First-principles data

| formula | symmetry | system | theory | tensile surface stress averaged over directions [N/m] |
|---|---|---|---|---|
| CaFePN | No. 129 | (101)-oriented surface, outermost layer Ca, subsurface Fe | DFT (r2SCAN) | -1.1 |